First-principles data

* CoInLu₂ [Fm-3m], spin-paired calculation: r²SCAN V/N 20.9 Å3/atom